First-principles data

- tetragonal CuMn₃Ti₄ in P4/mmm: r²SCAN + SOC spin magnetization μ₀M 0.20 T
- orthorhombic Gd₂Ba₃P₄S₁₆ in Pbcn, on the r2SCAN structure: r²SCANh computed VBM–CBM gap 3.36 eV
- FeIr4 in I4/m, (121) surface, ending in FeIr4 over FeIr4: DFT-r2SCAN E_surf 2.41 J/m2
- orthorhombic Ti₂GeSi₃ in C222₁: DFT-r2SCAN per cent change in a-axis length for a unit-cell volume change of 1 per cent 0.35, relative change in lattice constant b (%) for a volume expansion of 1% 0.41, relative change in cell parameter c (%) for a relative volume change of 1% 0.25
- cubic NbAg₃Te₄ in P4̄3m, at 600 K: r²SCAN+rVV10 heat-carrier mean free path (median) 44 nm, median vg (heat carriers) 1.1 km s⁻¹, median relaxation time τ of the heat carriers 33 ps
- rhombohedral CdNiF₆ in R3̄, +2% uniaxial strain along [0001]: HSE06+BSE excitation energy of the lowest-lying bright excitonic state 2.970 eV
- hexagonal Rh₃CaB₂ in P6/mmm, at 300 K: DFT-r2SCAN 50% thermal conductivity accumulation frequency 126 cm-1, 90% thermal conductivity accumulation frequency 204 cm-1
- hexagonal InYO₃ in P6₃/mmc: DFT-r2SCAN electric field gradient Vzz at Y 13.3 ×10²¹ V/m², asymmetry parameter η of the Y EFG tensor 0.00, electric field gradient Vzz at In -8.97 ×10²¹ V/m², asymmetry parameter η of the In EFG tensor 0.00, magnitude of the In quadrupole coupling constant 167 MHz, position of the highest-frequency peak in the indium NQR spectrum 27.9 MHz